{"formula": "LaAsOS₂", "sg": "P2₁/c, monoclinic", "xc": "rev-vdW-DF2", "magnetic moment [μB/formula unit]": 0.00}
{"formula": "SnHPO₃", "sg": "Cc, monoclinic", "xc": "r²SCAN", "net moment [μB per formula unit]": 0.00}
{"formula": "AgZn2FeTe4", "sg": "I-42m", "xc": "r²SCAN+rVV10", "magnetic moment [μB per formula unit]": 0.00}
{"formula": "Y2Cu17", "sg": "R-3m", "xc": "r²SCAN", "magnetic moment [μB/formula unit]": 0.00}